Simulation summary

crystal	symmetry	theory	remark	result
NbV3Te8	R-3m	r2SCAN+rVV10	-	unit cell volume (hexagonal axes, Z = 3) 972.1 Å³
Co2Al3	I4/mmm	r2SCAN	-	volume of the unit cell (Z = 2) 121.9 Å³
Co2B6O9ClF2(NO3)	R-3	r2SCAN+U+rVV10	-	conventional cell volume (hexagonal axes, 144 atoms) 1472 Å³; volume per atom 10.22 Å³
RbLuSnO4	Pnma	r2SCAN	-	conventional cell volume 401.0 Å³; number of atoms in the cell 28
ScInS2	R3m	LAK	-	unit-cell volume (hexagonal axes) 298.4 Å³; number of atoms in the cell 12
rock-salt AgF	Fm-3m	PBE	-	cell volume 126.1 Å³; number of formula units Z 4
SrBiSbO6	P312	r2SCAN	-	cell volume V (9 atoms) 137.5 Å³
cubic perovskite SrNbO3	-	LDA	-	unit cell volume (5 atoms) 63.41 Å³
Gd2ScInO	P4/mmm	PBEsol	not the ground state; doubtful	volume of the conventional unit cell (Z = 1) 101.4 Å³
LaLuCu2O2S2	P4mm	r2SCAN	-	volume of the unit cell 125.8 Å³; number of atoms in the cell 8
ScPdZn4	F-43m	r2SCAN	-	unit cell volume (24 atoms) 359.3 Å³
ilmenite-type MnSnO3	R-3	SevenNet-0 (machine-learned potential)	-	cell volume V (hexagonal axes) 378.4 Å³; number of formula units Z 6; volume per atom 12.61 Å³